Computed values

1. diamond-cubic Ge (Fd-3m): LAK unit-cell volume 194.3 Å³, number of atoms in the cell 8, volume per atom 24.29 Å³